Computed values

formula & symmetry & functional & result \\
\hline
Sc6C2PSe3 & C2/m & r²SCAN & 4p orbital population per Se atom (occupied states) 4.8; occupied Se 4p band center relative to the Fermi level -4.19 eV \\
hexagonal FeSb2Ti6 & P-62m & r²SCAN & 5p orbital population per Sb atom (occupied states) 3.8; occupied Sb 5p band center relative to the Fermi level -3.87 eV \\
cubic FeGaRhRu & F-43m & r²SCAN & 3d orbital population per Fe atom (occupied states) 6.4; occupied Fe 3d band center relative to the Fermi level -3.48 eV; 4d orbital population per Ru atom (occupied states) 7.5; occupied Ru 4d band center relative to the Fermi level -2.19 eV; 4d orbital population per Rh atom (occupied states) 8.4; occupied Rh 4d band center relative to the Fermi level -2.76 eV \\
TiPd4 & I4/m & r²SCAN & 3d orbital population per Ti atom (occupied states) 2.6; occupied Ti 3d band center relative to the Fermi level -2.42 eV; 4d orbital population per Pd atom (occupied states) 9.3; occupied Pd 4d band center relative to the Fermi level -3.08 eV \\
RuAs4 & P-1 & r²SCAN & 4d orbital population per Ru atom (occupied states) 7.4; normalized first moment of the occupied Ru 4d projected density of states about the VBM -2.09 eV; 4s orbital population per As atom (occupied states) 1.6; normalized first moment of the occupied As 4s projected density of states about the VBM -11.19 eV; 4p orbital population per As atom (occupied states) 3.3; normalized first moment of the occupied As 4p projected density of states about the VBM -3.79 eV \\
orthorhombic ClGaO & Pmmn & r2SCAN+rVV10 & 4s orbital population per Ga atom (occupied states) 0.6; normalized first moment of the occupied Ga 4s projected density of states about the VBM -5.49 eV; 4p orbital population per Ga atom (occupied states) 0.8; normalized first moment of the occupied Ga 4p projected density of states about the VBM -2.98 eV; 2p orbital population per O atom (occupied states) 4.9; normalized first moment of the occupied O 2p projected density of states about the VBM -2.25 eV \\
La2ScAu3Ge4 & P-4m2 & r²SCAN & 5d orbital population per Au atom (occupied states) 9.5; occupied Au 5d band center relative to the Fermi level -5.57 eV; 4s orbital population per Ge atom (occupied states) 1.5; occupied Ge 4s band center relative to the Fermi level -8.80 eV; 4p orbital population per Ge atom (occupied states) 3.0; occupied Ge 4p band center relative to the Fermi level -3.29 eV \\
Mg2ZrCu & P4mm & r²SCAN & 4d orbital population per Zr atom (occupied states) 3.4; occupied Zr 4d band center relative to the Fermi level -1.60 eV; 3d orbital population per Cu atom (occupied states) 9.7; occupied Cu 3d band center relative to the Fermi level -3.25 eV \\
Zr2CuIn & P4/mmm & r²SCAN & 5p orbital population per In atom (occupied states) 2.3; occupied In 5p band center relative to the Fermi level -2.80 eV \\
rhombohedral Cr3MnTa2 & R-3m & r²SCAN & 5d orbital population per Ta atom (occupied states) 4.0; occupied Ta 5d band center relative to the Fermi level -2.42 eV; 3d orbital population per Cr atom (occupied states) 5.2; occupied Cr 3d band center relative to the Fermi level -2.11 eV; 3d orbital population per Mn atom (occupied states) 5.7; occupied Mn 3d band center relative to the Fermi level -2.52 eV \\
orthorhombic Cu2Ga3Hf2NiZr & Amm2 & r²SCAN & 3d orbital population per Cu atom (occupied states) 9.6; occupied Cu 3d band center relative to the Fermi level -3.71 eV; 4s orbital population per Ga atom (occupied states) 1.1; occupied Ga 4s band center relative to the Fermi level -7.08 eV; 4p orbital population per Ga atom (occupied states) 2.6; occupied Ga 4p band center relative to the Fermi level -3.18 eV \\
tetragonal O4SZn & I-4 & r²SCAN & 3d orbital population per Zn atom (occupied states) 9.9; normalized first moment of the occupied Zn 3d projected density of states about the VBM -3.80 eV; 3p orbital population per S atom (occupied states) 1.2; normalized first moment of the occupied S 3p projected density of states about the VBM -6.18 eV; 2p orbital population per O atom (occupied states) 5.0; normalized first moment of the occupied O 2p projected density of states about the VBM -2.93 eV \\
tetragonal Hf4NbSn3 & I4/mcm & r²SCAN & 5d orbital population per Hf atom (occupied states) 3.1; occupied Hf 5d band center relative to the Fermi level -1.86 eV; 4d orbital population per Nb atom (occupied states) 4.3; occupied Nb 4d band center relative to the Fermi level -1.79 eV; 5s orbital population per Sn atom (occupied states) 1.2; occupied Sn 5s band center relative to the Fermi level -8.23 eV \\
monoclinic EuK2O3 & C2/c & r²SCAN & 2p orbital population per O atom (occupied states) 4.9; normalized first moment of the occupied O 2p projected density of states about the VBM -1.56 eV \\
Ba2MgBr6 & P21/c & r2SCAN+rVV10 & 5p orbital population per Ba atom (occupied states) 6.0; normalized first moment of the occupied Ba 5p projected density of states about the VBM -11.26 eV; 4p orbital population per Br atom (occupied states) 5.8; normalized first moment of the occupied Br 4p projected density of states about the VBM -1.28 eV \\
monoclinic Ag2In4Zr3 & C2/m & r²SCAN & 5p orbital population per In atom (occupied states) 2.4; occupied In 5p band center relative to the Fermi level -2.92 eV \\